Calculations on Cs$_{3}$Sr$_{4}$F$_{12}$ (Im-3, #204) with HSE06 yield a calculated bandgap of 0.00 eV.
With HSE06, we obtain for NiAs-type ScTe (+3% uniaxial deformation along [11-20]) a calculated bandgap of 0.00 eV.
Calculations on CSi$_{5}$ (R32, #155) (biaxially strained by +1% in the (0001) plane, cell otherwise fixed) with PBEsol0 yield a calculated bandgap of 1.46 eV.
Calculations on C$_{14}$H$_{13}$BrN$_{2}$OS (P-1, #2) with HSE06 yield a calculated bandgap of 3.48 eV.
With DD-r²SCANH with spin-orbit coupling, we obtain for ordered Ge$_{0.75}$Si$_{0.25}$ (I-42d, #122) a calculated bandgap of 0.95 eV.
Calculations on TiSi2-type TiGe$_{2}$ (biaxially strained by +1% in the (001) plane, cell otherwise fixed) with HSE03 yield a calculated bandgap of 0.00 eV. When unstrained TiGe2 (Fddd) is measured, the band gap is 0 eV (metallic, no gap).
With HSE06, we obtain for HfMo$_{2}$N (P4/nmm, #129) a calculated bandgap of 0.00 eV.
Calculations on Pb4MnSe2Te3 (I4mm) with TPSSh (remark: not the ground state) yield a calculated bandgap of 0.80 eV.
With r²SCAN, we obtain for MgZr$_{7}$O$_{15}$ (P-1, #2) a calculated bandgap of 4.30 eV.
With r²SCAN, we obtain for CaGaAl (P6$_{3}$mc, #186) a calculated bandgap of 0.00 eV.
With HSE06, we obtain for Mn2Al4Si5O18 (Cccm) a calculated bandgap of 5.30 eV.
Calculations on YSn$_{3}$ (Amm2, #38) with r²SCAN yield a calculated bandgap of 0.00 eV.
Calculations on ZrAuCu$_{2}$ (Pmm2, #25) with HSE06 yield a calculated bandgap of 0.00 eV.
With GGA-PBEsol, we obtain for TaHfMo$_{2}$P$_{4}$ (Amm2, #38) a calculated bandgap of 0.00 eV.
Calculations on Sc$_{3}$SbIn$_{2}$F$_{14}$ (Imm2, #44) (at 10 GPa) with HSE06 yield a calculated bandgap of 4.60 eV.
Calculations on Au$_{3}$Sn (Pmmn, #59) with HSE06 yield a calculated bandgap of 0.00 eV.